Simulation summary

Q: What does PBEsol+SOC give for Li2MoBr6 (R-3)?
A: The total magnetic moment is 1.99 μB per formula unit.

Q: What does r²SCAN+rVV10 give for MoTaS4 (R3m)?
A: The total magnetic moment is 0.62 μB per formula unit.

Task: estimate the r²SCAN+U result for Mn2F5 (P4/n).
Answer: total magnetic moment 0.00 μB per formula unit

Q: What does DFT (r2SCAN) give for Mg4B6O13 (I-43m)?
A: The total magnetic moment is 0.00 μB per formula unit.

Q: What does DFT (r2SCAN) give for CdCaO2 (P4/mmm)?
A: The total magnetic moment is 0.00 μB per formula unit.

Task: estimate the r²SCAN+U result for SrCaVP2O8 (P-1).
Answer: total magnetic moment 0.00 μB per formula unit

Task: estimate the DFT (r2SCAN) result for LaNd2SnO (P4/mmm) (remark: doubtful: the cells may be in different spin or electronic states, so their differences needn't come from the stated change; another spin order may be lower).
Answer: total magnetic moment 8.22 μB per formula unit

Task: estimate the DFT (r2SCAN) result for MnGe4S2Se3 (R3m) (remark: not the ground state).
Answer: total magnetic moment 5.0 μB per formula unit

Task: estimate the r²SCAN+rVV10 result for HgRbSbSe3 (P21/c).
Answer: total magnetic moment 0.00 μB per formula unit

Q: What does DFT (r2SCAN) give for Sc4GeS3 (I4/mmm)?
A: The total magnetic moment is 0.00 μB per formula unit.

Q: What does DFT (r2SCAN) give for InSc2Se (P63/mmc)?
A: The total magnetic moment is 0.00 μB per formula unit.

Task: estimate the r²SCAN+rVV10 result for AuOBr (P3m1).
Answer: total magnetic moment 0.00 μB per formula unit

Task: estimate the PW91 result for Fe3ZnC (Pm-3m).
Answer: total magnetic moment 4.03 μB per formula unit

Q: What does HSEsol give for Zn7Cd16HgSe16S8 (Pm)?
A: The total magnetic moment is 0.00 μB per formula unit.

Task: estimate the DFT (r2SCAN) result for Ti2Sc3Ge3 (Cmcm) (remark: the magnetic order is undecided).
Answer: total magnetic moment 1.97 μB per formula unit

Q: What does DFT (r2SCAN) give for NbTa3Ti4Gd4Ca4O28 (P2/m)?
A: The total magnetic moment is 0.00 μB per formula unit.